Simulation summary

* Mg2Cd2Se3Te (Cm, monoclinic): DFT (r2SCAN) cell volume (16 atoms) 372.9 Å³
* HfOS (P4/nmm): hybrid DFT (HSE06) cell volume V 79.24 Å³, number of atoms in the cell 6